First-principles data

compound & space group & system & functional & result & lab value \\
\hline
Na2MgZnAs2 & P-4m2 & - & DFT (r2SCAN) & directionally averaged lattice thermal conductivity κ$_L$ at room temperature 2.465 W/(m·K); lattice contribution to the thermal conductivity normal to the c axis at room temperature 2.876 W/(m·K); lattice contribution to the c-axis thermal conductivity at room temperature 1.642 W/(m·K); direction-averaged lattice contribution to the thermal conductivity at room temperature with every element isotopically pure 2.480 W/(m·K) & - \\
scandium sesquisulfide (Sc$_2$S$_3$) & P2$_1$/m, monoclinic & - & PET-OMat-S (machine-learned potential) & directionally averaged lattice thermal conductivity κ$_L$ at room temperature 3.909 W/(m·K); direction-averaged lattice contribution to the thermal conductivity at room temperature with every element isotopically pure 3.920 W/(m·K) & - \\
zinc-blende SiGe & F-43m & +0.75% uniaxial strain along [110] & PET-OMat-S (machine-learned potential) & directionally averaged lattice thermal conductivity κ$_L$ at room temperature 108.6 W/(m·K); direction-averaged lattice contribution to the thermal conductivity at room temperature with every element isotopically pure 152.8 W/(m·K) & - \\
Zn$_8$SO$_7$ & P3m1, trigonal & - & PET-MAD-S 1.6 (machine-learned potential) & directionally averaged lattice thermal conductivity κ$_L$ at room temperature 19.78 W/(m·K); lattice contribution to the thermal conductivity normal to the c axis at room temperature 18.94 W/(m·K); lattice contribution to the c-axis thermal conductivity at room temperature 21.46 W/(m·K); direction-averaged lattice contribution to the thermal conductivity at room temperature with every element isotopically pure 21.34 W/(m·K) & - \\
NaInS$_2$ & R3m, rhombohedral & - & DFT (r2SCAN) & directionally averaged lattice thermal conductivity κ$_L$ at room temperature 2.860 W/(m·K); lattice contribution to the thermal conductivity normal to the c axis at room temperature 3.387 W/(m·K); lattice contribution to the c-axis thermal conductivity at room temperature 1.806 W/(m·K); direction-averaged lattice contribution to the thermal conductivity at room temperature with every element isotopically pure 2.863 W/(m·K) & - \\
Cd2ZnTe3 & P3m1 & - & PET-MAD-S 1.6 (machine-learned potential) & directionally averaged lattice thermal conductivity κ$_L$ at room temperature 4.668 W/(m·K); lattice contribution to the thermal conductivity normal to the c axis at room temperature 4.886 W/(m·K); lattice contribution to the c-axis thermal conductivity at room temperature 4.234 W/(m·K); direction-averaged lattice contribution to the thermal conductivity at room temperature with every element isotopically pure 4.754 W/(m·K) & - \\
KNaZn$_2$P$_2$ & P$\bar{3}$m1, trigonal & - & DFT (r2SCAN) & directionally averaged lattice thermal conductivity κ$_L$ at room temperature 5.470 W/(m·K); lattice contribution to the thermal conductivity normal to the c axis at room temperature 7.333 W/(m·K); lattice contribution to the c-axis thermal conductivity at room temperature 1.744 W/(m·K); direction-averaged lattice contribution to the thermal conductivity at room temperature with every element isotopically pure 5.688 W/(m·K) & - \\
GeSi$_5$ & Imm2, orthorhombic & - & PET-OMAD-S (machine-learned potential) & directionally averaged lattice thermal conductivity κ$_L$ at room temperature 45.73 W/(m·K); direction-averaged lattice contribution to the thermal conductivity at room temperature with every element isotopically pure 49.52 W/(m·K) & - \\
GaAl$_3$N$_4$ & P$\bar{4}$m2, tetragonal & (100)-plane biaxial strain: +1% & DFT (r2SCAN) & directionally averaged lattice thermal conductivity κ$_L$ at room temperature 116.7 W/(m·K); lattice contribution to the thermal conductivity normal to the c axis at room temperature 140.2 W/(m·K); lattice contribution to the c-axis thermal conductivity at room temperature 69.56 W/(m·K); direction-averaged lattice contribution to the thermal conductivity at room temperature with every element isotopically pure 120.9 W/(m·K) & - \\
InAlN$_2$ & R$\bar{3}$m, rhombohedral & (0001)-plane biaxial strain: +1.2% & PET-OMAD-S+D3(BJ) (machine-learned potential) & directionally averaged lattice thermal conductivity κ$_L$ at room temperature 11.01 W/(m·K); lattice contribution to the thermal conductivity normal to the c axis at room temperature 10.63 W/(m·K); lattice contribution to the c-axis thermal conductivity at room temperature 11.75 W/(m·K); direction-averaged lattice contribution to the thermal conductivity at room temperature with every element isotopically pure 11.02 W/(m·K) & - \\
MgZnO$_2$ & P4/mmm, tetragonal & [110] axis strained uniaxially by -1.5% & PET-MAD-S 1.6 (machine-learned potential) & directionally averaged lattice thermal conductivity κ$_L$ at room temperature 17.67 W/(m·K); lattice contribution to the thermal conductivity normal to the c axis at room temperature 19.74 W/(m·K); lattice contribution to the c-axis thermal conductivity at room temperature 13.53 W/(m·K); direction-averaged lattice contribution to the thermal conductivity at room temperature with every element isotopically pure 18.20 W/(m·K) & - \\
LiF & P63/mmc & - & PET-OMat-S+D3(BJ) (machine-learned potential) & directionally averaged lattice thermal conductivity κ$_L$ at room temperature 20.27 W/(m·K); lattice contribution to the thermal conductivity normal to the c axis at room temperature 14.91 W/(m·K); lattice contribution to the c-axis thermal conductivity at room temperature 30.98 W/(m·K); direction-averaged lattice contribution to the thermal conductivity at room temperature with every element isotopically pure 20.38 W/(m·K) & LiF (Fm-3m): thermal conductivity = 10 W/(m K) (273 K, lattice part, isotopically pure 7Li), thermal conductivity = 0.113 W/(cm K) (single crystal, at 273 or 293 K), thermal conductivity = 10 W/(m K) (273 K, isotopically pure 7Li) \\